DFT results

RbTlIrF6 (P-31c, #163); DFT (r2SCAN); magnetization M: 0.00 μB/atom
Ba4CaPdSi8B4O28(0 1 0) (Fmm2, #42); DFT (r2SCAN) (remark: perhaps lowered by a distortion); surface energy per unit area: 1.17 J/m^2
Pb3S4 (Pbam, #55); DFT (PBEsol); lowest zone-center optical phonon frequency (negative if imaginary): 27.99 cm-1
Ca2VO4 (I4/mmm, #139); DFT (LDA); average DOS within approximately ±0.2 eV of the Fermi level: 0.329 states/eV per atom; DOS spin polarization near EF: 71.75 %; largest atomic spin magnetic moment: 0.526 μ_B
Tl3AmS3 (P2_1/m, #11); hybrid DFT (HSE06); theoretical energy gap: 1.35 eV
RbTlSiSe3 (P1); MACE-MPA-0 (machine-learned potential); θD from elastic constants: 87.70 K
Cs2Hg3I8 (Cm); r2SCAN+rVV10 and r2SCAN; elastic stiffness C44: 3.4 GPa; elastic stiffness C55: 4.4 GPa; elastic stiffness C66: 6.1 GPa; elastic stiffness C15: 0.9 GPa; elastic stiffness C25: -2.6 GPa; elastic stiffness C35: 0.3 GPa
C3H7N3O4S (P2_1/c, #14); hybrid DFT (HSE06); theoretical energy gap: 6.31 eV
SrCa5P3At3 (Cm, #8), under 1.5 GPa; DFT (r2SCAN); volume: 30.5 Å^3/atom
YMn3(BO3)4 (R3, #146); r2SCAN+U; upper limit of the phonon spectrum: 1425 cm-1; frequency of the uppermost LO branch as q → 0: 1421 cm-1; mean phonon frequency: 528 cm-1; equivalent Debye temperature for the first phonon frequency moment: 1014 K; widest phononic band gap: 201 cm-1; zero-point vibrational energy (ZPVE): 98.3 meV/atom
Rh5Ag (P4/mmm, #123), under 4 GPa; SG4; average DOS within approximately ±0.2 eV of the Fermi level: 1.269 states/eV per atom
LaRu2Sb2 (I4/mmm, #139); DFT (r2SCAN); density of states at the Fermi level: 0.44 per eV per atom